Calculated properties

Formula  Space group  Theory  Remark  Result
monoclinic GaAl2BN4  Pm  PBE  -  conventional cell volume 77.48 Å³; number of formula units Z 1
tetragonal La2NiPd  P4/mmm  PBEsol  -  conventional cell volume (4 atoms) 89.12 Å³
monoclinic AcCdInO4  P2_1/c  r2SCAN  -  conventional cell volume 404.0 Å³; number of formula units Z 4
D019 MoCo3  P6_3/mmc  PBEsol  -  conventional cell volume 88.47 Å³; number of formula units Z 2
SrCO3  C2/m  HSE06  -  conventional cell volume (Z = 4) 273.6 Å³
Zn4SnSiGe2N8  P1  PET-OMat-S (machine-learned potential)  -  conventional cell volume 191.2 Å³; number of formula units Z 1
Ti2Ta2Co4Al5Ni3  Cm  EAM (force field)  -  conventional cell volume 457.8 Å³; number of atoms in the cell 32
tetragonal BeIn2Te4  I-4  r2SCAN+rVV10  -  conventional cell volume (Z = 2) 442.5 Å³; volume per atom 31.61 Å³
monoclinic AuV47N24  Cm  r2SCAN  -  conventional cell volume 1502 Å³; number of formula units Z 2
tetragonal Pb2TiHfO6  P4/mmm  PBE  doubtful  conventional cell volume (10 atoms) 135.5 Å³
orthorhombic Ti2SiO6  C222  PBEsol  -  conventional cell volume 318.4 Å³; number of formula units Z 2; volume per atom 17.69 Å³
tetragonal PbH2  P4_2/mnm  PBEsol  -  conventional cell volume (6 atoms) 92.67 Å³
Ga3P2As  I-4m2  r2SCAN  -  conventional cell volume 252.4 Å³; number of formula units Z 2
Rb2CrCl5  P4/mmm  r2SCAN+U+rVV10  -  conventional cell volume 233.1 Å³; number of atoms in the cell 8
rhombohedral Zr2AgAl3  R-3m  AM05  -  conventional cell volume (hexagonal axes) 315.3 Å³; number of atoms in the cell 18
Zn5STe4  R3m  Stillinger-Weber (force field)  -  conventional cell volume (hexagonal axes) 795.9 Å³; number of formula units Z 3
monoclinic Pt5Ge  C2/m  HSE03  -  conventional cell volume 182.7 Å³; number of atoms in the cell 12; volume per atom 15.22 Å³
InN  -  PBEsol  -  conventional cell volume 62.00 Å³; number of atoms in the cell 4; volume per atom 15.50 Å³
Ni2V2O7  P21/c  r2SCAN  -  conventional cell volume 491.5 Å³; number of atoms in the cell 44; volume per atom 11.17 Å³
orthorhombic SrCoIn2  Cmcm  PBEsol  -  conventional cell volume 360.4 Å³; number of formula units Z 4; volume per atom 22.52 Å³
tetragonal La2Ti2Sn2C  I4/mmm  r2SCAN  -  conventional cell volume (14 atoms) 324.2 Å³
tetragonal MgBeSnPbAs4  I-4  PET-MAD-S 1.6 (machine-learned potential)  -  conventional cell volume (16 atoms) 408.8 Å³
monoclinic Na2LiI3Br6  C2/m  AM05  -  conventional cell volume (24 atoms) 887.8 Å³
Zn8SeTe7  P-42m  N12  -  conventional cell volume 439.2 Å³; number of formula units Z 1